DFT results

We ran r²SCAN on the As 3d core level of Al4Sb3As (P-43m) (reference: arsenic, in space group 166) and found that its binding energy relative to the valence band maximum is 40.44 eV, its binding energy shift ΔE$_B$ is -1.26 eV, its core-level binding energy shift due to initial-state effects is -1.68 eV and its BE shift due to core-hole screening is 0.41 eV. When the Zn 2p XPS peak of Mg$_5$ZnO$_6$ (C2/m, no. 12) (reference: zinc, in space group 194) is calculated with r²SCAN, the binding energy relative to the valence band maximum is 1019.90 eV, the binding energy shift ΔE$_B$ is -1.90 eV, the core-level binding energy shift due to initial-state effects is -4.34 eV and the BE shift due to core-hole screening is 2.44 eV. We ran r²SCAN on the Al 2p XPS peak of ZnInAlO$_4$ (Cmcm, no. 63) (reference: aluminium, in space group 225) and found that its binding energy relative to the valence band maximum is 71.86 eV, its binding energy shift ΔE$_B$ is -0.84 eV, its core-level binding energy shift due to initial-state effects is -3.13 eV and its BE shift due to core-hole screening is 2.29 eV. When the Mg 2p XPS peak of cubic Mg$_2$Ge (reference: magnesium, in space group 194) is calculated with r²SCAN, the binding energy relative to the valence band maximum is 50.08 eV, the binding energy shift ΔE$_B$ is 0.58 eV, the core-level binding energy shift due to initial-state effects is -0.02 eV and the BE shift due to core-hole screening is 0.60 eV. We ran HSE06 on the Cd 3d5/2 XPS peak of ordered Hg$_{0.125}$Cd$_{0.875}$Te (F$\bar{4}$3m, no. 216) and found that its binding energy relative to the valence band maximum is 402.16 eV. When the Sn 3d XPS peak of Sr$_2$SnSe$_3$F$_2$ (Pnma, no. 62) (reference: white tin, in space group 141) is calculated with r²SCAN, the binding energy relative to the valence band maximum is 485.62 eV, the binding energy shift ΔE$_B$ is 0.72 eV, the core-level binding energy shift due to initial-state effects is -0.35 eV and the BE shift due to core-hole screening is 1.07 eV. We ran r²SCAN on the O 1s XPS peak of sodalite-type Ca$_4$Al$_6$O$_{13}$ (reference: IrO2, in space group 136) and found that its binding energy relative to the valence band maximum is 528.14 eV, its binding energy shift ΔE$_B$ is -1.86 eV, its core-level binding energy shift due to initial-state effects is -4.56 eV and its BE shift due to core-hole screening is 2.70 eV. When the O 1s XPS peak of wurtzite ZnO (P6$_3$mc, no. 186) (reference: IrO2, in space group 136) is calculated with r²SCAN, the binding energy relative to the valence band maximum is 529.02 eV, the binding energy shift ΔE$_B$ is -0.98 eV, the core-level binding energy shift due to initial-state effects is -2.43 eV and the BE shift due to core-hole screening is 1.44 eV. When the Ta 4f XPS peak of Ta$_2$Ni$_3$S$_8$ (Pbam, no. 55) (reference: tantalum, in space group 229) is calculated with r²SCAN, the binding energy relative to the valence band maximum is 23.25 eV, the binding energy shift ΔE$_B$ is 1.65 eV, the core-level binding energy shift due to initial-state effects is 1.14 eV and the BE shift due to core-hole screening is 0.51 eV. We ran HSE06 on the O 1s XPS peak of NiAs-type BaO (P6$_3$/mmc, no. 194) and found that its binding energy relative to the valence band maximum is 525.70 eV. We ran HSE06 on the O 1s core level of ZrMo2O8 (Pmn21) and found that its binding energy relative to the valence band maximum is 526.55 eV. When the Mg 2p3/2 XPS peak of Mg$_2$In$_2$Se$_5$ (P$\bar{3}$m1, no. 164) is calculated with HSE06, the binding energy relative to the valence band maximum is 49.31 eV.